DFT results

r²SCAN run on magnesium tantalum nitride MgTaN2 (P63/mmc) finished: reflectance difference between polarizations at 555 nm = 1 points